trigonal Zn$_{3}$AsCl$_{3}$ (P-3m1, no. 164)
functional: r²SCAN+rVV10
density: 4.14 g/cm³
energy above competing phases: 46 meV/atom
cohesive energy: 2.66 eV/atom

orthorhombic C$_{12}$N$_{8}$S$_{2}$ (Pnnm, no. 58)
functional: r²SCAN+D4
density: 1.70 g/cm³
energy above competing phases: 451 meV/atom

LaNi5Sn (P63/mmc)
functional: r2SCAN
density: 8.86 g/cm³
energy above competing phases: 23 meV/atom
cohesive energy: 4.64 eV/atom
states at Fermi level: 0.69 per eV per atom

orthorhombic MnSbS$_{2}$Cl (Pnma, no. 62)
functional: PBE
density: 4.05 g/cm³
energy above competing phases: 7 meV/atom
cohesive energy: 3.42 eV/atom

C14 Be$_{2}$Fe
functional: r2SCAN
density: 4.74 g/cm³
energy above competing phases: -88 meV/atom
cohesive energy: 4.32 eV/atom
states at Fermi level: 0.27 per eV per atom
lab value: density = 4.632 g/cm³ (X-ray density)

BaZnS2 (P3m1)
functional: r²SCAN+rVV10
density: 4.20 g/cm³
energy above competing phases: 290 meV/atom
cohesive energy: 3.95 eV/atom

orthorhombic Be$_{3}$CuNa$_{2}$P$_{3}$ (Imm2, no. 44)
functional: r²SCAN+rVV10
density: 2.90 g/cm³
energy above competing phases: 66 meV/atom
cohesive energy: 3.60 eV/atom

ThOs3Al2 (P6/mmm)
functional: PBE
density: 13.43 g/cm³
energy above competing phases: 103 meV/atom
cohesive energy: 6.68 eV/atom
states at Fermi level: 1.40 per eV per atom